Calculated properties

Compound & Space group & Theory & Result \\
\hline
ScPd & No. 221 & r2SCAN & rms atomic displacement of scandium per Cartesian direction at 298 K 0.091 Å; rms atomic displacement of palladium per Cartesian direction at 298 K 0.122 Å \\
Ti2ZnC & P63/mmc & r2SCAN & rms atomic displacement of titanium per Cartesian direction at 298 K 0.063 Å; rms atomic displacement of zinc per Cartesian direction at 298 K 0.136 Å; rms atomic displacement of carbon per Cartesian direction at 298 K 0.067 Å \\
CrGa4 & No. 229 & r2SCAN & rms atomic displacement of chromium per Cartesian direction at 298 K 0.054 Å; rms atomic displacement of gallium per Cartesian direction at 298 K 0.085 Å \\
CoAlO3 & No. 148 & r2SCAN+U & rms atomic displacement of cobalt per Cartesian direction at 298 K 0.044 Å; rms atomic displacement of aluminum per Cartesian direction at 298 K 0.053 Å; rms atomic displacement of oxygen per Cartesian direction at 298 K 0.057 Å \\
Tm2CuB4O10 & No. 14 & r2SCAN & rms atomic displacement of thulium per Cartesian direction at 298 K 0.058 Å; rms atomic displacement of copper per Cartesian direction at 298 K 0.067 Å; rms atomic displacement of boron per Cartesian direction at 298 K 0.059 Å; rms atomic displacement of oxygen per Cartesian direction at 298 K 0.065 Å \\
AgCrTeO6 & Cc & r2SCAN & rms atomic displacement of silver per Cartesian direction at 298 K 0.081 Å; rms atomic displacement of chromium per Cartesian direction at 298 K 0.072 Å; rms atomic displacement of tellurium per Cartesian direction at 298 K 0.067 Å; rms atomic displacement of oxygen per Cartesian direction at 298 K 0.086 Å \\
8H-zinc(II) sulfide & - & r2SCAN & rms atomic displacement of zinc per Cartesian direction at 298 K 0.102 Å; rms atomic displacement of sulfur per Cartesian direction at 298 K 0.090 Å \\
Ba2Ti6O13 & C2/m & r2SCAN+U & rms atomic displacement of barium per Cartesian direction at 298 K 0.091 Å; rms atomic displacement of titanium per Cartesian direction at 298 K 0.065 Å; rms atomic displacement of oxygen per Cartesian direction at 298 K 0.081 Å \\
LiY2Ti2O5S2 & No. 71 & r2SCAN & rms atomic displacement of lithium per Cartesian direction at 298 K 0.150 Å; rms atomic displacement of yttrium per Cartesian direction at 298 K 0.073 Å; rms atomic displacement of titanium per Cartesian direction at 298 K 0.062 Å; rms atomic displacement of oxygen per Cartesian direction at 298 K 0.081 Å; rms atomic displacement of sulfur per Cartesian direction at 298 K 0.077 Å \\
SrCu2O3 & No. 65 & r2SCAN & rms atomic displacement of strontium per Cartesian direction at 298 K 0.081 Å; rms atomic displacement of copper per Cartesian direction at 298 K 0.079 Å; rms atomic displacement of oxygen per Cartesian direction at 298 K 0.092 Å \\
CsCl-type MgPd & - & r2SCAN & rms atomic displacement of magnesium per Cartesian direction at 298 K 0.091 Å; rms atomic displacement of palladium per Cartesian direction at 298 K 0.091 Å \\
Sr4Zr4O11 & No. 6 & r2SCAN & rms atomic displacement of strontium per Cartesian direction at 298 K 0.091 Å; rms atomic displacement of zirconium per Cartesian direction at 298 K 0.062 Å; rms atomic displacement of oxygen per Cartesian direction at 298 K 0.096 Å \\
Ba4GaTaO8 & No. 65 & r2SCAN & rms atomic displacement of barium per Cartesian direction at 298 K 0.080 Å; rms atomic displacement of gallium per Cartesian direction at 298 K 0.072 Å; rms atomic displacement of tantalum per Cartesian direction at 298 K 0.060 Å; rms atomic displacement of oxygen per Cartesian direction at 298 K 0.088 Å \\
KCu2NbS4 & No. 40 & r2SCAN & rms atomic displacement of potassium per Cartesian direction at 298 K 0.234 Å; rms atomic displacement of copper per Cartesian direction at 298 K 0.144 Å; rms atomic displacement of niobium per Cartesian direction at 298 K 0.116 Å; rms atomic displacement of sulfur per Cartesian direction at 298 K 0.147 Å \\
Ca2Mn2O2SeS & No. 8 & r2SCAN & rms atomic displacement of calcium per Cartesian direction at 298 K 0.097 Å; rms atomic displacement of manganese per Cartesian direction at 298 K 0.105 Å; rms atomic displacement of oxygen per Cartesian direction at 298 K 0.097 Å; rms atomic displacement of selenium per Cartesian direction at 298 K 0.097 Å; rms atomic displacement of sulfur per Cartesian direction at 298 K 0.098 Å \\
cupric phosphate & No. 2 & r2SCAN & rms atomic displacement of copper per Cartesian direction at 298 K 0.092 Å; rms atomic displacement of phosphorus per Cartesian direction at 298 K 0.070 Å; rms atomic displacement of oxygen per Cartesian direction at 298 K 0.090 Å \\
Ba2SrFe2O6 & No. 139 & r2SCAN+U & rms atomic displacement of barium per Cartesian direction at 298 K 0.076 Å; rms atomic displacement of strontium per Cartesian direction at 298 K 0.074 Å; rms atomic displacement of iron per Cartesian direction at 298 K 0.068 Å; rms atomic displacement of oxygen per Cartesian direction at 298 K 0.086 Å \\
PbTcO3 & No. 227 & r2SCAN & rms atomic displacement of lead per Cartesian direction at 298 K 0.116 Å; rms atomic displacement of technetium per Cartesian direction at 298 K 0.055 Å; rms atomic displacement of oxygen per Cartesian direction at 298 K 0.080 Å \\
K2ReH9 & P-62m & r2SCAN & rms atomic displacement of potassium per Cartesian direction at 298 K 0.165 Å; rms atomic displacement of rhenium per Cartesian direction at 298 K 0.127 Å; rms atomic displacement of hydrogen per Cartesian direction at 298 K 0.207 Å \\
strontium thiocyanate & No. 15 & r2SCAN & rms atomic displacement of strontium per Cartesian direction at 298 K 0.118 Å; rms atomic displacement of carbon per Cartesian direction at 298 K 0.127 Å; rms atomic displacement of nitrogen per Cartesian direction at 298 K 0.142 Å; rms atomic displacement of sulfur per Cartesian direction at 298 K 0.166 Å \\
InSbO4 & Cmmm & r2SCAN & rms atomic displacement of indium per Cartesian direction at 298 K 0.062 Å; rms atomic displacement of antimony per Cartesian direction at 298 K 0.055 Å; rms atomic displacement of oxygen per Cartesian direction at 298 K 0.079 Å \\
caesium triborate & No. 19 & r2SCAN & rms atomic displacement of cesium per Cartesian direction at 298 K 0.157 Å; rms atomic displacement of boron per Cartesian direction at 298 K 0.106 Å; rms atomic displacement of oxygen per Cartesian direction at 298 K 0.122 Å \\
BiAuO3 & No. 62 & r2SCAN+rVV10 & rms atomic displacement of bismuth per Cartesian direction at 298 K 0.085 Å; rms atomic displacement of gold per Cartesian direction at 298 K 0.078 Å; rms atomic displacement of oxygen per Cartesian direction at 298 K 0.096 Å \\
NdRh4B4 & No. 137 & r2SCAN & rms atomic displacement of neodymium per Cartesian direction at 298 K 0.066 Å; rms atomic displacement of rhodium per Cartesian direction at 298 K 0.066 Å; rms atomic displacement of boron per Cartesian direction at 298 K 0.081 Å \\
Ru2Al3 & I4/mmm & r2SCAN & rms atomic displacement of ruthenium per Cartesian direction at 298 K 0.056 Å; rms atomic displacement of aluminum per Cartesian direction at 298 K 0.067 Å \\
YCu3Co4O12 & No. 204 & r2SCAN+U & rms atomic displacement of yttrium per Cartesian direction at 298 K 0.060 Å; rms atomic displacement of copper per Cartesian direction at 298 K 0.053 Å; rms atomic displacement of cobalt per Cartesian direction at 298 K 0.047 Å; rms atomic displacement of oxygen per Cartesian direction at 298 K 0.066 Å \\
barium selenate & No. 14 & r2SCAN & rms atomic displacement of barium per Cartesian direction at 298 K 0.099 Å; rms atomic displacement of selenium per Cartesian direction at 298 K 0.093 Å; rms atomic displacement of oxygen per Cartesian direction at 298 K 0.134 Å \\
TlNdS2 & No. 166 & r2SCAN+rVV10 & rms atomic displacement of thallium per Cartesian direction at 298 K 0.150 Å; rms atomic displacement of neodymium per Cartesian direction at 298 K 0.093 Å; rms atomic displacement of sulfur per Cartesian direction at 298 K 0.100 Å \\
Li2SnTeO6 & Pnn2 & r2SCAN & rms atomic displacement of lithium per Cartesian direction at 298 K 0.133 Å; rms atomic displacement of tin per Cartesian direction at 298 K 0.063 Å; rms atomic displacement of tellurium per Cartesian direction at 298 K 0.058 Å; rms atomic displacement of oxygen per Cartesian direction at 298 K 0.082 Å \\
AgCu2F6 & No. 12 & r2SCAN & rms atomic displacement of silver per Cartesian direction at 298 K 0.105 Å; rms atomic displacement of copper per Cartesian direction at 298 K 0.102 Å; rms atomic displacement of fluorine per Cartesian direction at 298 K 0.132 Å \\
Cs4KLiGa2F12 & No. 166 & r2SCAN & rms atomic displacement of cesium per Cartesian direction at 298 K 0.138 Å; rms atomic displacement of potassium per Cartesian direction at 298 K 0.112 Å; rms atomic displacement of lithium per Cartesian direction at 298 K 0.143 Å; rms atomic displacement of gallium per Cartesian direction at 298 K 0.100 Å; rms atomic displacement of fluorine per Cartesian direction at 298 K 0.142 Å \\
SrBi2Nb2O9 & Cmc21 & r2SCAN & rms atomic displacement of strontium per Cartesian direction at 298 K 0.081 Å; rms atomic displacement of bismuth per Cartesian direction at 298 K 0.096 Å; rms atomic displacement of niobium per Cartesian direction at 298 K 0.064 Å; rms atomic displacement of oxygen per Cartesian direction at 298 K 0.095 Å \\